compound & symmetry & method & result \\
\hline
Rb2NbSeI2Br3 & Fmm2 & HSE06 hybrid DFT & volume of the unit cell 1354 Å³; number of formula units Z 4; volume per atom 37.60 Å³ \\
orthorhombic calcium ferrite (CaFe$_{2}$O$_{4}$) & Cmcm, orthorhombic & r2SCAN+U & cell volume 299.9 Å³; number of formula units Z 4 \\
tetragonal CdZn$_{3}$S$_{4}$ & I$\bar{4}$2m, tetragonal & PET-MAD-S 1.6+D3(BJ) (machine-learned potential) & unit cell volume (16 atoms) 329.0 Å³; volume per atom 20.56 Å³ \\
monoclinic ytterbium disilicate (Yb$_{2}$Si$_{2}$O$_{7}$) & C2/m, monoclinic & r2SCAN meta-GGA & cell volume V (22 atoms) 278.3 Å³ \\
L10 PtNi & P4/mmm, tetragonal & WC & unit cell volume 25.74 Å³; number of formula units Z 1; volume per atom 12.87 Å³ \\
rock-salt barium oxide & - & SevenNet-l3i5 (machine-learned potential) & unit cell volume 176.7 Å³; number of formula units Z 4; volume per atom 22.09 Å³ \\
orthorhombic VWO$_{5}$ & Amm2, orthorhombic & GGA-PBEsol & volume of the conventional unit cell (Z = 2) 173.8 Å³ \\
15R-zinc sulfide & R3m, rhombohedral & r2SCAN+rVV10 & unit-cell volume (hexagonal axes) 580.5 Å³; number of formula units Z 15 \\
trigonal LiPo$_{4}$Te$_{3}$ & P3$_{1}$21, trigonal & r2SCAN+rVV10 & unit cell volume 803.0 Å³; number of atoms in the cell 24 \\
orthorhombic Ag$_{3}$BrI$_{2}$ & Imm2, orthorhombic & r2SCAN meta-GGA & unit cell volume 404.3 Å³; number of formula units Z 2 \\
L12 Pt$_{3}$Ge & - & HISS & unit cell volume 59.59 Å³; number of formula units Z 1 \\
hexagonal HfZr & P$\bar{6}$m2, hexagonal & r2SCAN meta-GGA & cell volume V 135.0 Å³; number of formula units Z 3; volume per atom 22.50 Å³ \\